When Sr2PbMnO6 (P21/c, monoclinic) is calculated with r2SCAN+U, the effective hole mass along a direction 14° from the a axis is 4.1 mₑ, the hole eff. mass (b direction) is 4.4 mₑ and the m* of holes at 14° from the normal to (001) is 5.3 mₑ. When Na3Y3NpSe8 (R-3m) is calculated with r2SCAN+rVV10, the basal-plane hole effective mass is 5.3 mₑ and the c-axis hole effective mass is 38 mₑ. When NaTiF4 (Pbcn, orthorhombic) is calculated with r2SCAN+U, the hole eff. mass (b direction) is 9.4 mₑ. We ran r2SCAN+rVV10 on BaSe3 (P21212, orthorhombic) and found that its c-axis hole effective mass is 0.49 mₑ, its hole eff. mass (b direction) is 0.94 mₑ and its m*_h,a is 5.9 mₑ. When Cs2KMnCl6 (I4/mmm, tetragonal) is calculated with r2SCAN+U+rVV10, the basal-plane hole effective mass is 12 mₑ and the c-axis hole effective mass is 0.89 mₑ. We ran r2SCAN+U+rVV10 on Zn2MnCl6 (C2/c, monoclinic) and found that its hole eff. mass (b direction) is 4.3 mₑ, its hole effective mass at 19° from [10−1] is 10 mₑ and its hole effective mass at 15° from [101] is 37 mₑ. When Sr3Ga2O6 (I4/mmm, tetragonal) is calculated with r²SCAN, the basal-plane hole effective mass is 0.83 mₑ. We ran r2SCAN+rVV10 on Au2Cl3 (Fdd2, orthorhombic) and found that its c-axis hole effective mass is 2.5 mₑ, its m*_h,a is 3.2 mₑ and its hole eff. mass (b direction) is 8.7 mₑ. When Tl3CdMn2F9 (P-3m1, trigonal) is calculated with r2SCAN+U, the basal-plane hole effective mass is 15 mₑ. When NaLiMgSe2 (P3m1) is calculated with r²SCAN, the basal-plane hole effective mass is 1.1 mₑ and the c-axis hole effective mass is 13 mₑ. When CaGeBr (R-3m, rhombohedral) is calculated with r2SCAN+rVV10, the basal-plane hole effective mass is 0.86 mₑ and the c-axis hole effective mass is 0.41 mₑ. When NaCd2PuO6 (R3) is calculated with r²SCAN, the basal-plane hole effective mass is 2.3 mₑ and the c-axis hole effective mass is 2.2 mₑ. When MnBrF (P21/m, monoclinic) is calculated with r2SCAN+U+rVV10, the hole eff. mass (b direction) is 0.48 mₑ and the c-axis hole effective mass is 26 mₑ. We ran r2SCAN+U+rVV10 on AgCoCl4 (P2/c, monoclinic) and found that its hole effective mass m_h* at 3° from [001] is 1.1 mₑ, its hole eff. mass (b direction) is 2.5 mₑ and its valence-band hole effective mass at an angle of 3° to the reciprocal axis a* is 5.9 mₑ. When Rb3U2NpTe6 (C2/m, monoclinic) is calculated with r2SCAN+rVV10, the m*_h,a is 2.5 mₑ and the hole eff. mass (b direction) is 4.5 mₑ. We ran r2SCAN+rVV10 on C3HF6KO4S2 (C2/c, monoclinic) and found that its hole eff. mass (b direction) is 22 mₑ. We ran r2SCAN+rVV10 on Rb2Ce2USe6 (C2/m, monoclinic) and found that its m*_h,a is 32 mₑ. When WMo2Cl12 (P-31m, trigonal) is calculated with r2SCAN+U+rVV10, the basal-plane hole effective mass is 6.6 mₑ and the c-axis hole effective mass is 12 mₑ. We ran r2SCAN+rVV10 on NaAgPuCl5 (C2/c, monoclinic) and found that its c-axis hole effective mass is 25 mₑ. We ran r2SCAN+rVV10 on NaBa3TaS6 (R-3c) and found that its basal-plane hole effective mass is 2.9 mₑ and its c-axis hole effective mass is 1.6 mₑ. We ran r²SCAN on KZn4P3 (R-3m) and found that its basal-plane hole effective mass is 0.36 mₑ and its c-axis hole effective mass is 3.0 mₑ. When FrCu2Cl6 (C2/m, monoclinic) is calculated with r2SCAN+rVV10, the hole effective mass m_h* at 3° from [001] is 2.8 mₑ and the valence-band hole effective mass at an angle of 3° to the reciprocal axis a* is 16 mₑ. When BaCaSn (Pnma) is calculated with r²SCAN, the m*_h,a is 0.61 mₑ, the hole eff. mass (b direction) is 0.65 mₑ and the c-axis hole effective mass is 4.2 mₑ. We ran r2SCAN+rVV10 on CuN3 (I41/amd) and found that its basal-plane hole effective mass is 1.2 mₑ and its c-axis hole effective mass is 0.56 mₑ.